Computed values

| Crystal | Space group | Case | Theory | Remark | Result |
|---|---|---|---|---|---|
| tetrairon nitride (111) (Pm3̄m) on top of tungsten disulfide (0001) (P6₃/mmc) | - | - | r2SCAN+rVV10 | this method failed a lab check: work of separation | separation work 1.28 J m⁻² |
| a-Ag₂₄Sb₁₃Se₅₃Si₁₀ | - | - | r2SCAN+rVV10 | a learned potential made the glass; this method failed its lab check; its conductivities tend to be low | k_AF (T = 300 K) 0.184 W m-1 K-1; α(300 K) 0.121 mm²/s |
| BaZr2F10 | C2/c | F vacancy, site 8f at 0.15 0.21 0.07, in the growth that favours it most | r2SCAN with HSE06 band edges | - | ΔE_f(q = +1) with the Fermi energy at the VBM -6.23 eV; ΔE_f(q = -1) with the Fermi energy at the VBM 8.74 eV |
| YTi₅ | P6̄2m | - | DFT (r2SCAN) | - | absorptive part of the interband relative permittivity at 0.5 eV 64; absorptive part of the interband relative permittivity at 0.75 eV 55; absorptive part of the interband relative permittivity at 1 eV 43; absorptive part of the interband relative permittivity at 1.25 eV 32; absorptive part of the interband relative permittivity at 1.5 eV 27; absorptive part of the interband relative permittivity at 2 eV 28 |
| FeRh4Ir | Pmmm | - | DFT (r2SCAN) | - | largest sphere-integrated spin magnetic moment 3.27 Bohr magnetons |
| Fe₉ZnSi₂ | I4/mmm | - | DFT (r2SCAN) | - | shortest Fe–Fe bond length 2.43 angstrom; distance between the nearest iron and silicon atoms 2.44 angstrom; distance between the nearest iron and zinc atoms 2.53 angstrom |
| Sc₂InYN₄ | P2/m | - | N12 | - | wavenumber of the lowest-lying optical phonon at the Brillouin zone centre (negative if imaginary) 108.2 1/cm |
| InGa3O6 | P-1 | Dy on In's site, in the growth that favours it most | r2SCAN with HSE06 band edges | - | energy of defect formation with the Fermi level at the gap centre 0.85 eV |
| CuRh2Se4 | I41/amd | Pt substituting for Rh, 1 in 8 | DFT (r2SCAN) | - | substitution energy 0.14 eV |
| La₁₂Cr₅C₁₅ | P6̄2m | - | DFT (r2SCAN) | - | number of 5d electrons per lanthanum atom in filled states 1.9; La 5d-band center vs. E_F (occupied states) -2.71 eV; number of 4f electrons per lanthanum atom in filled states 0.2; La 4f-band center vs. E_F (occupied states) -1.99 eV; number of 3d electrons per chromium atom in filled states 5.0; Cr 3d-band center vs. E_F (occupied states) -2.06 eV |
| Cr(BF₄)F | C2/c | - | r2SCAN+U | - | shear elastic modulus 6.6 GPa; elastic modulus (E) 16.8 GPa; Poisson's ratio (μ) 0.28; volumetric mass density 2.73 g cm⁻³; bulk modulus 10.0 GPa; universal anisotropy factor A_U 11 |
| Rb₂Pb₂AsP | R3m | with the lattice vectors of Cs₂Pb₂AsP | DFT (PBEsol) | - | CBM effective mass 0.53 m0 |
| LiCd₃PS₆ | Cc | - | DFT (r2SCAN) | - | electric field gradient V_zz at Li 0.124 ×10²¹ V/m²; asymmetry parameter η of the Li EFG tensor 0.49; abs(C_Q) for Li 0.120 MHz; highest ν_NQR(Li) 0.062 MHz; electric field gradient V_zz at P 0.78 ×10²¹ V/m²; asymmetry parameter η of the P EFG tensor 0.82 |
| Na2BaSrB2O6 | Cm | - | HSE06+BSE | - | binding energy of the lowest zero-momentum exciton 0.744 eV; real part of the complex refractive index at 589 nm with excitonic effects 1.783 |
| Y₃MgIr₃Zn₂ | Amm2 | - | DFT (r2SCAN) | - | absorptive part of the interband relative permittivity at 3 eV 14; absorptive part of the interband relative permittivity at 5 eV 7.5 |
| Mo₄Ag | I4/m | - | EAM (force field) | - | wavenumber of the lowest-lying optical phonon at the Brillouin zone centre (negative if imaginary) 148.1 1/cm |